Computed values

intermetallic ScNi2In (No. 225); r2SCAN; In 5p electron count per atom (filled states): 2.7; In 5p-band center vs. EF (occupied states): -3.08 eV
P4/mbm Nb3B2(100) on Pm-3m Ti3AlC(111); r²SCAN+rVV10; ideal work of separation (W_sep): 4.49 J/m2; minimum interfacial distance: 1.56 Å; work function difference (Nb3B2 minus Ti3AlC): -1.52 eV